Calculations on Ba3CoIr2La6 (No. 162) with DFT-r2SCAN yield a unit-cell volume (12 atoms) of 472.2 Å³ and a volume per atom of 39.35 Å³.

Calculations on Pt2RhRu3 (No. 156) with r2SCAN+D3(BJ) yield a cell volume of 84.05 Å³, a number of atoms in the cell of 6 and a volume per atom of 14.01 Å³.

With r2SCAN+rVV10, we obtain for Pu3Rb2Se6 (No. 12) a unit-cell volume of 742.7 Å³ and a number of formula units Z of 2.

With vdW-DF3-opt2, we obtain for AgSTe2 (No. 8) a volume of the conventional unit cell (Z = 2) of 204.3 Å³.

With r2SCAN+rVV10, we obtain for Zn3In2S4 (P-4m2) a unit cell volume (Z = 1) of 194.1 Å³ and a volume per atom of 21.57 Å³.

Calculations on marcasite LiO2 (Pnnm) with DFT-HSE06 yield a cell volume (Z = 2) of 56.34 Å³.

Calculations on half-Heusler BiPdSc with r2SCAN+rVV10 yield a unit-cell volume of 267.4 Å³ and a number of atoms in the cell of 12.

With PET-OMat-S (machine-learned potential), we obtain for Au2Cu9Ni3Pt (No. 8) a unit cell volume of 388.0 Å³ and a number of formula units Z of 2.